DFT results

| formula | space group | theory | result |
|---|---|---|---|
| Al3Rh4Ti | I4/mmm, tetragonal | DFT (r2SCAN) | cell volume V 217.9 Å³; number of atoms in the cell 16 |
| Co3NbNiRh | R3m, rhombohedral | PET-OMat-S (machine-learned potential) | cell volume V (hexagonal axes) 223.7 Å³; number of formula units Z 3 |